Calculated properties

Task: estimate the r²SCAN result for YScGeSiO7 in P1.
Answer: volume of the conventional unit cell (11 atoms) 138.8 Å³

Task: estimate the TM result for hcp copper.
Answer: volume of the conventional unit cell 22.66 Å³ and number of atoms in the cell 2

Task: estimate the SG4 result for MgScBi intermetallic in P4/nmm.
Answer: volume of the conventional unit cell (Z = 2) 148.8 Å³

Task: estimate the r²SCAN result for the lithium samarium yttrium sulfide Li3SmY2S6 in C2/m.
Answer: volume of the conventional unit cell 498.7 Å³, number of atoms in the cell 24 and volume per atom 20.78 Å³

Task: estimate the PBEsol result for Rb5LiSOTe in P4mm.
Answer: volume of the conventional unit cell 342.5 Å³ and number of atoms in the cell 9

Task: estimate the PBEsol result for InGa7Al2As2Sb8 in Pm.
Answer: volume of the conventional unit cell 561.7 Å³ and number of formula units Z 1

Q: What does rev-vdW-DF2 give for the lithium nitride LiN2 in P63/mmc?
A: The volume of the conventional unit cell is 58.20 Å³ and the number of formula units Z is 2.

Q: What does r²SCAN give for Nd2MgNi2 intermetallic in P4/mbm?
A: The volume of the conventional unit cell (10 atoms) is 216.9 Å³ and the volume per atom is 21.69 Å³.

Q: What does PBE+D3(BJ) give for the magnesium tin oxide MgSnO2 in P4mm?
A: The volume of the conventional unit cell is 68.18 Å³ and the number of atoms in the cell is 4.

Q: What does LDA give for FePd2Be3 intermetallic in P4/mmm?
A: The volume of the conventional unit cell is 59.40 Å³ and the number of formula units Z is 1.

Q: What does CHGNet 0.3.0 (machine-learned potential) give for face-centered cubic ruthenium?
A: The volume of the conventional unit cell is 55.88 Å³ and the number of atoms in the cell is 4.

Task: estimate the LDA result for TiCu2Al in Fm-3m.
Answer: volume of the conventional unit cell (Z = 4) 205.2 Å³ and volume per atom 12.82 Å³